When YHf2N3 (space group I4/mmm) is calculated with r2SCAN, the cell volume V is 148.5 Å³ and the number of atoms in the cell is 12. When zinc-blende ZnO is calculated with LDA, the unit cell volume (Z = 4) is 91.40 Å³. We ran r2SCAN on trigonal Rb<sub>6</sub>OSe<sub>2</sub> (space group P-3m1) and found that its conventional cell volume is 298.0 Å³, its number of formula units Z is 1 and its volume per atom is 33.11 Å³. When Fe3Al2Ge (space group P-3m1) is calculated with WC, the unit-cell volume is 69.27 Å³ and the number of atoms in the cell is 6. We ran r2SCAN on rhombohedral Nb<sub>3</sub>Ta<sub>2</sub>N<sub>5</sub> (space group R-3m) and found that its volume of the conventional unit cell (hexagonal axes) is 320.9 Å³ and its number of formula units Z is 3. When V2Rh3 (space group Immm) is calculated with PET-MAD-S 1.6 (machine-learned potential), the cell volume V is 136.6 Å³, the number of formula units Z is 2 and the volume per atom is 13.66 Å³. When tetragonal InRhAg<sub>2</sub> (space group P4/mmm) is calculated with r2SCAN, the unit cell volume (4 atoms) is 67.60 Å³. When tetragonal KCsHCl (space group P4mm) is calculated with optB88-vdW, the volume of the conventional unit cell (Z = 1) is 132.1 Å³. We ran SevenNet-0+D3(BJ) (machine-learned potential) on rhombohedral ordered GaP<sub>0.4</sub>As<sub>0.6</sub> (space group R3m) and found that its cell volume V (hexagonal axes) is 651.3 Å³ and its number of atoms in the cell is 30. When monoclinic Na<sub>7</sub>O<sub>6</sub>P (space group Cm) is calculated with PBEsol, the cell volume V (Z = 2) is 393.4 Å³. We ran PBEsol on tetragonal Cu<sub>2</sub>Rh (space group I4/mmm) and found that its conventional cell volume (6 atoms) is 72.98 Å³. When tetragonal MoW<sub>3</sub>O<sub>12</sub> (space group P4) is calculated with r2SCAN+rVV10, the volume of the conventional unit cell is 212.6 Å³ and the number of formula units Z is 1. When rhombohedral Al<sub>3</sub>Sr<sub>2</sub>BaSi<sub>3</sub>H<sub>3</sub> (space group R3) is calculated with PBEsol, the volume of the unit cell (hexagonal axes) is 685.9 Å³ and the number of atoms in the cell is 36. When monoclinic NbTa<sub>2</sub>AsC<sub>2</sub> (space group Pm) is calculated with WC, the unit cell volume (6 atoms) is 85.63 Å³. We ran vdW-DF-C09 on orthorhombic GaInPAs (space group Pmm2) and found that its volume of the conventional unit cell is 98.51 Å³ and its number of formula units Z is 1. We ran r2SCAN on In2GaAlP4 (space group I-4) and found that its unit cell volume is 366.1 Å³ and its number of atoms in the cell is 16. When rock-salt TiC is calculated with MEAM (force field), the unit cell volume (8 atoms) is 86.35 Å³. We ran r2SCAN+rVV10 on trigonal Zr<sub>3</sub>S<sub>5</sub>Te (space group P3m1) and found that its cell volume V (Z = 1) is 217.2 Å³. When orthorhombic IrV<sub>2</sub>B<sub>2</sub> (space group Cmmm) is calculated with r2SCAN, the unit cell volume is 100.2 Å³ and the number of formula units Z is 2. We ran PBEsol on hexagonal NbC (space group P-6m2) and found that its conventional cell volume is 22.67 Å³ and its number of formula units Z is 1. We ran r2SCAN on NiHfO4 (space group P2/c) and found that its unit cell volume is 119.3 Å³, its number of atoms in the cell is 12 and its volume per atom is 9.940 Å³. When HfTiN2 (space group P3m1) is calculated with PBE, the unit cell volume is 128.6 Å³, the number of formula units Z is 3 and the volume per atom is 10.71 Å³. We ran r2SCAN on orthorhombic AlMo<sub>2</sub>TaB<sub>4</sub> (space group Pmmm) and found that its unit cell volume (Z = 1) is 82.56 Å³. We ran r2SCAN+rVV10 on monoclinic CuLaI (space group C2/m) and found that its volume of the unit cell (12 atoms) is 368.5 Å³.